{"compound": "VNiPt", "space_group": "Imm2", "method": "r²SCAN", "G [GPa]": 104, "elastic modulus (E) [GPa]": 276, "transverse contraction ratio": 0.32, "ρ_calc [g/cm^3]": 13.2, "modulus of hydrostatic compression [GPa]": 254, "universal anisotropy factor A_U": 1.3}
{"compound": "Hf3AlN", "space_group": "Cmcm", "method": "r²SCAN", "G [GPa]": 108, "elastic modulus (E) [GPa]": 264, "measured": "Hf3AlN (phase not stated): shear modulus 100 GPa (ceramic), Young's modulus 246 GPa (ceramic)"}